Calculated properties

compound & space group & case & functional & remark & result \\
\hline
cubic TaN(100) with a rhombohedral Al₂O₃(01-12) overlayer & - & - & r2SCAN+rVV10 & this method missed its lab check & total (electronic + ionic) out-of-plane dielectric constant of the film 9.91 \\
Te12 V7 & C2/m, monoclinic & - & r2SCAN+rVV10 & - & density of states at the Fermi level with spin-orbit coupling 0.26 per eV per atom \\
Ru2Si3 & Pbcn & Sb on Si's site, site 8d at 0.13 0.4 0.4, in the growth that favours it most & r2SCAN with HSE06 band edges & further charges may be stable & energy of formation for net charge +1 with the electron chemical potential at the VBM 0.55 eV; energy of formation for net charge 0 with the electron chemical potential at the VBM 1.64 eV \\
MoSi2-type Au₂Al & - & - & HSE06 hybrid DFT & - & wavenumber of the lowest-lying optical phonon at the Brillouin zone centre (negative if imaginary) 87.04 cm⁻¹ \\